First-principles data

the lanthanum thallium telluride LaTl<sub>5</sub>Te<sub>4</sub> [C2/m] was studied in HSE06 hybrid DFT, where its cell volume equals 776.4 Å³, its number of atoms in the cell equals 20 and its volume per atom equals 38.82 Å³.
Within DFT (PBE), zinc-blende manganese monoselenide is found to have a volume of the conventional unit cell of 195.4 Å³ and a number of formula units Z of 4.
Within HSE06 hybrid DFT, MgAg2SiTeSe3 [Cm] is found to have a unit cell volume of 427.6 Å³ and a number of formula units Z of 2.
YBrCl2 [P1] was studied in HSE06+D3(BJ), where its unit cell volume (8 atoms) equals 245.7 Å³.
the tungsten oxide W<sub>10</sub>O<sub>29</sub> [P2/m] was studied in DFT (PBEsol), where its unit cell volume equals 1078 Å³ and its number of formula units Z equals 2.
Na<sub>2</sub>EuIO<sub>6</sub> [P2<sub>1</sub>/c] was studied in r2SCAN meta-GGA, where its unit cell volume (Z = 2) equals 259.0 Å³.
Within r²SCAN+rVV10, the silver titanium bromide Ag<sub>2</sub>TiBr<sub>6</sub> [R-3] is found to have a cell volume V (hexagonal axes) of 720.4 Å³, a number of atoms in the cell of 27 and a volume per atom of 26.68 Å³.
Ba2H2Br3Cl [Pm] was studied in PET-MAD-S 1.6 (machine-learned potential), where its unit cell volume equals 224.2 Å³ and its number of atoms in the cell equals 8.